Crystal & Space group & Theory & Remark & Result \\
\hline
Ge$_{2}$HfN$_{8}$Si$_{3}$ & Pm & DFT (PBEsol) & - & unit cell volume (14 atoms) 167.6 Å³ \\
Au$_{2}$P$_{2}$S$_{3}$Se & P1 & r2SCAN+D3(BJ) & - & unit cell volume 176.9 Å³; number of formula units Z 1 \\
Ge$_{3}$Li$_{5}$Sb & Amm2 & r2SCAN meta-GGA & - & unit cell volume 314.8 Å³; number of atoms in the cell 18; volume per atom 17.49 Å³ \\
UOF4 & R3m & r2SCAN meta-GGA & - & unit cell volume (hexagonal axes, 54 atoms) 876.4 Å³ \\
MnPt3Ga2 & P-3m1 & HSE06 hybrid DFT & not the ground state & unit cell volume (6 atoms) 90.77 Å³ \\
AsAuHLa & P3m1 & DFT (PBEsol) & - & unit cell volume (4 atoms) 72.20 Å³; volume per atom 18.05 Å³ \\
NpIr2Si2 & P4/nmm & DFT (PBEsol) & not the ground state & unit cell volume (10 atoms) 163.4 Å³; volume per atom 16.34 Å³ \\
rubidium azide & P4/mmm & HSE06 hybrid DFT & - & unit cell volume (4 atoms) 80.83 Å³; volume per atom 20.21 Å³ \\
Cu3Pt & Fm-3m & EAM (force field) & - & unit cell volume (Z = 4) 192.4 Å³; volume per atom 12.03 Å³ \\
Ca2Sn2SiP & P4mm & PET-MAD-S 1.6 (machine-learned potential) & - & unit cell volume (Z = 1) 159.7 Å³; volume per atom 26.62 Å³ \\
pentacopper silicide & P$\bar{6}$2m & PET-OMAD-S (machine-learned potential) & - & unit cell volume (Z = 1) 68.60 Å³ \\
δ-WN & P-6m2 & DFT (PBE) & - & unit cell volume (Z = 1) 20.75 Å³ \\